First-principles data

Formula & Space group & Theory & abs. cross section per particle volume (small sphere in water, 400–700 nm) [μm²/μm³] & abs. cross section per particle volume (small sphere in water, 700–1350 nm) [μm²/μm³] \\
\hline
tetragonal La$_{2}$CuGa$_{10}$ & I4/mmm & r²SCAN & 10 & 3.5 \\
orthorhombic SrAg$_{6}$Sn$_{6}$ & Immm & r²SCAN & 12 & 3.6 \\